First-principles data

| crystal | space group | method | remark | result |
|---|---|---|---|---|
| intermetallic TiPt3Zn2 | P4/mmm | PBEsol | - | unit cell volume (6 atoms) 85.94 Å³ |
| Zr6WPt | I4/mmm | vdW-DF-cx | - | conventional cell volume 322.3 Å³; number of formula units Z 2; volume per atom 20.14 Å³ |
| orthorhombic VCuLiO4 | - | LDA | doubtful: the cell isn't fully relaxed | volume of the unit cell (28 atoms) 265.1 Å³ |
| platinum palladium silicide PtPdSi2 | P2_1/m | PET-OMat-S (machine-learned potential) | - | unit cell volume (Z = 2) 121.7 Å³ |
| barium silver gold selenide BaAgAuSe2 | Cmme | PBEsol | - | conventional cell volume 487.3 Å³; number of formula units Z 4 |
| GeSiO4 | C2 | PBE | - | volume of the unit cell (24 atoms) 386.7 Å³ |
| Fe5CrP6O24 | C2/m | r2SCAN+U | - | cell volume V (72 atoms) 773.3 Å³ |
| rock-salt InN | Fm-3m | r2SCAN | - | unit cell volume (8 atoms) 100.9 Å³ |
| HfSn2GeP4 | Cm | MACE-MPA-0 (machine-learned potential) | - | cell volume V (Z = 2) 430.9 Å³ |
| intermetallic Hf4FeCo2 | R-3m | r2SCAN | - | unit-cell volume (hexagonal axes) 360.4 Å³; number of formula units Z 3 |
| MgSnGe2N4 | Cm | PBEsol | - | unit cell volume 213.2 Å³; number of formula units Z 2 |
| RbBr2Cl | Pnma | r2SCAN+rVV10 | - | unit cell volume (Z = 4) 507.2 Å³ |
| GeTe2O6 | P2_1/c | r2SCAN+rVV10 | - | unit cell volume 266.8 Å³; number of atoms in the cell 18 |
| hexagonal MgCsCl3 | - | LDA | - | unit cell volume (Z = 2) 259.4 Å³ |
| intermetallic Au4Sn | I-42m | PET-OMat-S (machine-learned potential) | - | volume of the unit cell (Z = 2) 225.6 Å³ |
| LuGeS | P4/nmm | HSE06 | - | volume of the conventional unit cell (6 atoms) 119.0 Å³ |